DFT results

With r²SCAN, we obtain for orthorhombic La2Pd5Cu5 (Pmmm) an abs. cross section per particle volume (small sphere in water, 400–700 nm) of 17 μm²/μm³ and an abs. cross section per particle volume (small sphere in water, 700–1350 nm) of 4.3 μm²/μm³.